Simulation summary

1. Ce<sub>4</sub>NbO<sub>10</sub> (R-3m): r2SCAN+U energy above hull 75 meV/atom, states at Fermi level 0.39 per eV per atom, unenhanced Sommerfeld coefficient 13.7 mJ/(mol K²), density 6.98 g/cm³
2. Ag<sub>2</sub>HgGeTe<sub>2</sub>Se<sub>2</sub> (Fmm2): r2SCAN+rVV10 energy above hull 43 meV/atom, cohesive energy 2.83 eV/atom, states at Fermi level 0.013 per eV per atom, unenhanced Sommerfeld coefficient 0.24 mJ/(mol K²), density 6.49 g/cm³, formation energy with spin-orbit coupling -0.141 eV/atom
3. MnB<sub>2</sub> (Pmmn): r2SCAN energy above hull 93 meV/atom, cohesive energy 5.45 eV/atom, states at Fermi level 0.21 per eV per atom, unenhanced Sommerfeld coefficient 1.50 mJ/(mol K²), density 5.43 g/cm³ [experiment: MnB2 (P6/mmm): Sommerfeld coefficient = 2.799 mJ/(mol K²); MnB2 (hexagonal, P6/mmm): density = 5.3 g/cm³ (298 K)]
4. Ta4TiC5 (Immm): PBEsol+DMFT electronic heat capacity coefficient γ 7.26 mJ/(mol K²)
5. CuMnBr<sub>6</sub> (P-1): r2SCAN+U+rVV10 energy above hull 127 meV/atom, states at Fermi level 0.34 per eV per atom, unenhanced Sommerfeld coefficient 6.48 mJ/(mol K²), density 4.51 g/cm³
6. Sc<sub>6</sub>Ni<sub>5</sub>Ru (Cmmm): r2SCAN energy above hull 6 meV/atom, cohesive energy 4.98 eV/atom, states at Fermi level 0.63 per eV per atom, unenhanced Sommerfeld coefficient 17.9 mJ/(mol K²), density 5.85 g/cm³
7. Sc<sub>3</sub>GaN (Cmcm): r2SCAN energy above hull 87 meV/atom, cohesive energy 5.14 eV/atom, states at Fermi level 0.42 per eV per atom, unenhanced Sommerfeld coefficient 5.00 mJ/(mol K²), density 4.29 g/cm³
8. K2Mg3S4 (P2/c): r2SCAN, harmonic ratio of the lowest phonon gap's upper edge to its lower (1 if there is no gap) by r2SCAN 1, zero-point energy by r2SCAN 38.1 meV per atom, vibrational entropy at 298 K by r2SCAN 283.5 J/(mol K)
9. Co<sub>2</sub>ZnGa (I4/mmm): PBEsol+DMFT electronic heat capacity coefficient γ 38.792 mJ/(mol K²)
10. Rb<sub>10</sub>SrSn<sub>12</sub> (I-43m): r2SCAN isochoric heat capacity (50 K) 380 J/(mol K), isochoric heat capacity (100 K) 508 J/(mol K), isochoric heat capacity (200 K) 557 J/(mol K), isochoric heat capacity (298 K) 566 J/(mol K), isochoric heat capacity (600 K) 573 J/(mol K), isochoric heat capacity (1000 K) 573 J/(mol K)
11. TaV3C2 (Imma): r2SCAN energy above hull 106 meV/atom, cohesive energy 6.70 eV/atom, states at Fermi level 0.65 per eV per atom, unenhanced Sommerfeld coefficient 9.18 mJ/(mol K²), density 8.39 g/cm³, formation energy with spin-orbit coupling -0.498 eV/atom
12. Ni3AuSn6 (C2/m): PBEsol+DMFT electronic heat capacity coefficient γ 10.06 mJ/(mol K²)
13. Ta<sub>5</sub>Mo<sub>4</sub> (P-3m1): r2SCAN energy above hull 1 meV/atom, cohesive energy 7.11 eV/atom, states at Fermi level 0.78 per eV per atom, unenhanced Sommerfeld coefficient 16.65 mJ/(mol K²), density 14.16 g/cm³, formation energy with spin-orbit coupling -0.191 eV/atom
14. Zr<sub>2</sub>PdAuGa<sub>2</sub> (P-6m2), (1,1) superlattice: PBEsol+DMFT electronic heat capacity coefficient γ 8.274 mJ/(mol K²)
15. AlB2-type TiB<sub>2</sub> (P6/mmm), -2.25% strain along the [11-20] axis, no transverse cell relaxation: PBEsol+DMFT electronic heat capacity coefficient γ 1.038 mJ/(mol K²) [experiment: unstrained TiB2 (P6/mmm): Sommerfeld coefficient = 1.08 mJ/(mol K²)]
16. PaPS (I4/mmm): r2SCAN energy above hull 15 meV/atom, cohesive energy 5.77 eV/atom, states at Fermi level 0.93 per eV per atom, unenhanced Sommerfeld coefficient 6.57 mJ/(mol K²), density 8.37 g/cm³, formation energy with spin-orbit coupling -1.543 eV/atom
17. La2CuZn (Fm-3m): r2SCAN energy above hull 43 meV/atom, cohesive energy 3.51 eV/atom, states at Fermi level 1.01 per eV per atom, unenhanced Sommerfeld coefficient 9.56 mJ/(mol K²), density 6.63 g/cm³
18. Ti4PtN2 (Cmcm): r2SCAN energy above hull 50 meV/atom, cohesive energy 6.33 eV/atom, states at Fermi level 0.55 per eV per atom, unenhanced Sommerfeld coefficient 9.10 mJ/(mol K²), density 7.86 g/cm³, formation energy with spin-orbit coupling -1.478 eV/atom
19. Zr2PdSi2 (C2/m): PBEsol+DMFT electronic heat capacity coefficient γ 5.360 mJ/(mol K²)
20. Sc<sub>3</sub>Rh<sub>2</sub>Al (P4/mmm): r2SCAN energy above hull 20 meV/atom, cohesive energy 5.29 eV/atom, states at Fermi level 0.44 per eV per atom, unenhanced Sommerfeld coefficient 6.24 mJ/(mol K²), density 5.82 g/cm³
21. Sc<sub>2</sub>V<sub>4</sub>Zn<sub>3</sub>C<sub>3</sub> (C2/c): r2SCAN energy above hull 0.0 meV/atom, cohesive energy 5.07 eV/atom, states at Fermi level 0.53 per eV per atom, unenhanced Sommerfeld coefficient 15.0 mJ/(mol K²), density 5.64 g/cm³
22. Ta<sub>3</sub>Ir (Pm-3n): r2SCAN energy above hull 0.0 meV/atom, cohesive energy 8.29 eV/atom, states at Fermi level 0.30 per eV per atom, unenhanced Sommerfeld coefficient 2.80 mJ/(mol K²), density 17.98 g/cm³, formation energy with spin-orbit coupling -0.567 eV/atom
23. In<sub>3</sub>Te<sub>4</sub> (P-43m): r2SCAN+rVV10 energy above hull 90 meV/atom, cohesive energy 2.90 eV/atom, states at Fermi level 0.50 per eV per atom, unenhanced Sommerfeld coefficient 8.26 mJ/(mol K²), density 5.51 g/cm³, formation energy with spin-orbit coupling -0.333 eV/atom
24. W6AlSi (Pm-3): r2SCAN energy above hull 22 meV/atom, cohesive energy 7.09 eV/atom, states at Fermi level 0.43 per eV per atom, unenhanced Sommerfeld coefficient 8.16 mJ/(mol K²), density 15.93 g/cm³, formation energy with spin-orbit coupling -0.059 eV/atom
25. Sr4PdIn3 (Pmm2): r2SCAN energy above hull 35 meV/atom, cohesive energy 2.86 eV/atom, states at Fermi level 0.54 per eV per atom, unenhanced Sommerfeld coefficient 10.24 mJ/(mol K²), density 4.89 g/cm³
26. TiCoNiAl (Pmmm): PBEsol+DMFT electronic heat capacity coefficient γ 10.096 mJ/(mol K²)
27. MoO<sub>2</sub>Te (P-1): r2SCAN+U energy above hull 328 meV/atom, states at Fermi level 0.20 per eV per atom, unenhanced Sommerfeld coefficient 1.88 mJ/(mol K²), density 6.90 g/cm³, formation energy with spin-orbit coupling -1.213 eV/atom
28. Hf<sub>2</sub>Ir<sub>3</sub>Ni<sub>3</sub> (Pmmm): PBEsol+DMFT electronic heat capacity coefficient γ 20.976 mJ/(mol K²)
29. TiSnO<sub>4</sub> (I-4m2): r2SCAN isochoric heat capacity (50 K) 13.2 J/(mol K), isochoric heat capacity (100 K) 41.4 J/(mol K), isochoric heat capacity (200 K) 86.4 J/(mol K), isochoric heat capacity (298 K) 111.0 J/(mol K), isochoric heat capacity (600 K) 137.4 J/(mol K), isochoric heat capacity (1000 K) 144.6 J/(mol K)
30. Hf3Ti2In (Cmmm): r2SCAN energy above hull 31 meV/atom, cohesive energy 5.24 eV/atom, states at Fermi level 0.66 per eV per atom, unenhanced Sommerfeld coefficient 9.36 mJ/(mol K²), density 10.02 g/cm³, formation energy with spin-orbit coupling -0.104 eV/atom
31. Ca5Se4S (Immm): r2SCAN+rVV10 isochoric heat capacity (50 K) 65 J/(mol K), isochoric heat capacity (100 K) 160 J/(mol K), isochoric heat capacity (200 K) 220 J/(mol K), isochoric heat capacity (298 K) 236 J/(mol K), isochoric heat capacity (600 K) 246 J/(mol K), isochoric heat capacity (1000 K) 248 J/(mol K)
32. CoPdNi2 (P4/mmm): PBEsol+DMFT electronic heat capacity coefficient γ 111.08 mJ/(mol K²)